Q: What does LDA give for the titanium tin oxide TiSnO4 (space group I-4m2)?
A: The unit cell volume (12 atoms) is 148.9 Å³.

Task: estimate the LDA result for InB2P3 (space group Cmcm).
Answer: cell volume (Z = 4) 437.4 Å³ and volume per atom 18.22 Å³

Task: estimate the GGA-PBEsol result for La3Mg3Ni2Zn intermetallic (space group P-62m).
Answer: volume of the unit cell (9 atoms) 199.7 Å³

Task: estimate the r²SCAN result for V4SiC2S (space group P-6m2).
Answer: unit-cell volume 89.60 Å³ and number of atoms in the cell 8